Calculated properties

Within GGA-PBEsol, Cr₂Ru₅Ir in I4/mmm (remark: not the ground state; doubtful) is found to have a unit cell volume (16 atoms) of 208.0 Å³.
Within r²SCAN, CuIn2PS2 in I-4m2 is found to have a unit cell volume (Z = 2) of 272.5 Å³ and a volume per atom of 22.71 Å³.
Within GGA-PBEsol, SbTaSe₄ in Cmmm is found to have a unit cell volume (12 atoms) of 315.4 Å³.
Within r²SCAN, RbInTe₂ in I4/mcm is found to have a unit cell volume (Z = 4) of 598.4 Å³.
Within r²SCAN+rVV10, TlYTe₂ in P-3m1 is found to have a unit cell volume (Z = 1) of 138.9 Å³ and a volume per atom of 34.72 Å³.
Within DFT-LDA, Ta₅Ge₃ in I4/mcm is found to have a unit cell volume (Z = 4) of 509.8 Å³.
Within rev-vdW-DF2, YSc₂Au₃ in P4/mmm is found to have a unit cell volume (Z = 1) of 122.3 Å³.
Within HSE, Cs₂SrCdCl₆ in Fm-3m is found to have a unit cell volume of 1319 Å³, a number of formula units Z of 4 and a volume per atom of 32.97 Å³.
ScS₂ in Immm was studied in r²SCAN, where its unit cell volume (Z = 4) equals 232.9 Å³ and its volume per atom equals 19.41 Å³.
RbTmCl₄ in C2/c was studied in r²SCAN+rVV10, where its unit cell volume equals 739.4 Å³, its number of formula units Z equals 4 and its volume per atom equals 30.81 Å³.
Ge2Zn2SeTe3 in P4/mmm was studied in DFT-LDA, where its unit cell volume equals 182.0 Å³ and its number of formula units Z equals 1.
Within GGA-PBE, ErNi₉Ge₂ in I4₁/amd is found to have a unit cell volume of 606.2 Å³ and a number of atoms in the cell of 48.